DFT results

Formula	Symmetry	Method	Intensity reflection coefficient at 450 nm [%]	Intensity reflection coefficient at 550 nm [%]	Intensity reflection coefficient at 633 nm [%]	Intensity reflection coefficient at 650 nm [%]
BaPdInGa	#160	r²SCAN	28	55	62	61
Bi4As3S	Pm	r2SCAN+rVV10	77	76	73	72
MgAuIn$_2$	#63	r²SCAN	75	74	71	70
La2Ir2AsPO2	P4mm	r²SCAN	35	34	30	30
YSb2	Cmce	r2SCAN+rVV10	43	44	48	49
ScV$_3$B$_8$	#191	r²SCAN	53	53	54	54
Sc$_3$NiIr$_2$Al$_3$	#189	r²SCAN	58	53	56	58
Nb$_6$AlTe	#200	r²SCAN	57	54	57	57